{"compound": "monoclinic Ca3AlGa2Si2TaO14", "space_group": "No. 5", "method": "LDA", "remark": "doubtful: it includes the strain energy of another functional's geometry", "energy of mixing ΔE_mix (reference states: Ca3Ga3Si2TaO14 and Ca3Al3Si2TaO14, both in space group P321) [meV atom⁻¹]": 0.376}